Computed values

Q: What does r2SCAN+rVV10 give for chalcopyrite CuAlTe2?
A: The electrons per atom (filled shells, Cu 3d) is 9.8, the band centre from the valence band top (filled shells, Cu 3d) is -2.12 eV, the electrons per atom (filled shells, Al 3p) is 1.8, the electrons per atom (filled shells, Te 5s) is 1.7, the band centre from the valence band top (filled shells, Te 5s) is -11.83 eV and the electrons per atom (filled shells, Te 5p) is 4.5.

Q: What does r2SCAN meta-GGA give for Sc5Ir4Cu in P4/mmm?
A: The computed band gap is 0.00 eV.

Task: estimate the r2SCAN+rVV10 result for wurtzite AlN in P63mc.
Answer: density 3.28 g/cm³, energy above competing phases -1654 meV/atom and cohesive energy 5.95 eV/atom
As measured, it has a density of 3.26 g/cm³ (2H) and a cohesive energy of 266.96 kcal/mol, or 5.7883 eV per atom (enthalpy of atomisation at 298.15 K).

Task: estimate the r2SCAN shifted to the HSE06 gap result for Ir1 Sb1 Se1 in P2_1/c.
Answer: computed onset above band gap 0.81 eV, onset of direct absorption at 10 per μm 2.21 eV, direct absorption at 589 nm 5.4 per μm and efficiency of an ideal solar cell 0.5 μm thick by direct absorption 12.9 %

Q: What does r2SCAN+rVV10 give for CuC5O2N2H3Br in Pmc2_1?
A: The reflectance (450 nm) is 10 %, the reflectance (550 nm) is 11 %, the reflectance (633 nm) is 11 % and the reflectance (650 nm) is 11 %.

Task: estimate the r2SCAN meta-GGA result for intermetallic MoIr3 in P6_3/mmc (at 300 K).
Answer: frequency below which heat is carried (50%) 107 cm-1 and frequency below which heat is carried (90%) 166 cm-1

Task: estimate the r2SCAN meta-GGA result for the lead gadolinium copper sulfide PbGdCuS3 in Cmcm.
Answer: volume 22.1 Å³ per atom

Task: estimate the r2SCAN meta-GGA result for intermetallic YScInAl in P4mm.
Answer: nearest neighbours (Sc–Al) 2.97 Å, nearest neighbours (Sc–In) 3.05 Å and nearest neighbours (Y–Al) 3.14 Å

Task: estimate the r2SCAN+rVV10 result for Cd4 K10 O17 Si4 in R3c.
Answer: net magnetic moment 0.00 μB per atom

Task: estimate the r2SCAN meta-GGA result for intermetallic Mg3PdGa in Pm.
Answer: permittivity at 633 nm (ε1) -18 and permittivity at 633 nm (ε2) 26

Q: What does r2SCAN meta-GGA give for the calcium lanthanum ruthenium oxide Ca2LaRuO6 in P-1 (at 600 K)?
A: The frequency below which heat is carried in 100 nm grains (50%) is 61 cm-1 and the frequency below which heat is carried in 100 nm grains (90%) is 263 cm-1.

Q: What does r2SCAN meta-GGA give for Y6Mg23Pt in Fm-3m?
A: The formation energy is -0.17 eV per atom.